{"compound": "Ti₂AgLaO₆", "space_group": "Cmmm", "method": "r2SCANh, of the electrons alone, at long wavelengths", "Δn": 0.025, "RI": 2.418}
{"compound": "GaLa₃O₆", "space_group": "Cmc2₁", "method": "r2SCANh, of the electrons alone, at long wavelengths", "Δn": 0.022, "RI": 1.960}
{"compound": "beryllium sulfide", "space_group": "P6₃/mmc", "method": "HSE06, of the electrons alone, at long wavelengths", "Δn": 0.100, "RI": 2.841}
{"compound": "BiMg₃Sb", "space_group": "P3m1", "method": "r2SCAN, of the electrons alone, at long wavelengths", "Δn": 0.246, "RI": 3.579}